DFT results

Al2Pd9Sb in P4/mmm by r²SCAN => bare Drude plasma energy 3.47 eV, minimum Drude plasma frequency over polarization directions 3.32 eV, Q_LSP (−ε′/ε″) at 633 nm 0.21, solar absorptance at zero transmittance 37 %, daylight transmission at 10 nm thickness 16 %, hyperbolic bandwidth 0.00 eV
AlGeSb in P-3m1, on the lattice of GaGeSb by HSE06 => computed Eg 0.0 eV
C18H8N4Se2 in C2/m, at 1 GPa by LDA => computed Eg 0.0 eV
Tb2CeCs2Se6 in C2/m by r2SCAN+rVV10 => hole effective mass along the a axis 0.85 m₀, effective hole mass parallel to b 1.0 m₀, out-of-plane hole effective mass (⊥ ab) 27 m₀
Mg5AgS6 in C2/m by r²SCAN => σ_abs/V for a small spherical nanoparticle in water at λ = 400–700 nm 5.4 μm²/μm³, σ_abs/V for a small spherical nanoparticle in water at λ = 700–1350 nm 9.9 μm²/μm³
rock-salt PbTe in Fm-3m, (210) surface, ending in half a plane of PbTe over PbTe by r2SCAN+rVV10 => vertical relaxation of surface tellurium (negative towards the centre of the slab) 0.02 Å, vertical relaxation of surface lead (negative towards the centre of the slab) -0.20 Å
MgGaAs in C2 by r²SCAN => effective hole mass parallel to b 0.13 m₀, m* of holes at 3° from the a-axis 0.63 m₀, effective hole mass along a direction tilted 3° from the normal to the a–b plane 0.90 m₀
PtRh3Y2Si4 in P-4m2 by r²SCAN => interband ε2 at 3 eV 8.9, interband ε2 at 5 eV 7.4